Computed values

Formula	Theory	Work of separation W_sep [J/m^2]	d_min (film–substrate) [Å]	Interface dipole potential step ΔV [eV]
film of Cmc21 Si2N2O(010) on R-3c InF3(0001)	r²SCAN+rVV10	1.76	1.61	0.510
R-3m NaScO2(10-14) on I4/mmm Rb2HgO2(001)	r²SCAN+rVV10	0.314	2.28	2.26